First-principles data

Within DFT (r2SCAN), ZrS2 (Fd-3m) is found to have a unit cell volume of 1146 Å³, a number of formula units Z of 16 and a volume per atom of 23.87 Å³.
Zn16Sn15TeO48 (R3) was studied in r2SCANh, where its unit cell volume (hexagonal axes) equals 2690 Å³ and its number of formula units Z equals 3.
defect chalcopyrite cadmium indium telluride was studied in r2SCAN+rVV10, where its unit cell volume equals 493.8 Å³, its number of atoms in the cell equals 14 and its volume per atom equals 35.27 Å³.
Y9Al (Cmmm) was studied in DFT (r2SCAN), where its unit cell volume (Z = 2) equals 629.8 Å³ and its volume per atom equals 31.49 Å³.
Within DFT-PBEsol, L10 TaIr is found to have a unit cell volume of 31.23 Å³ and a number of atoms in the cell of 2.
Within r2SCAN+rVV10, Pb$_2$TeI$_2$ (R$\bar{3}$m, #166) is found to have a unit cell volume (hexagonal axes) of 586.1 Å³ and a number of formula units Z of 3.
CuNi3O4 (Cmmm) was studied in r2SCAN+U, where its unit cell volume (16 atoms) equals 148.5 Å³ and its volume per atom equals 9.280 Å³.
Within DFT-PBEsol, RuSn$_2$ (I4/mcm, #140) is found to have a unit cell volume (Z = 4) of 230.7 Å³.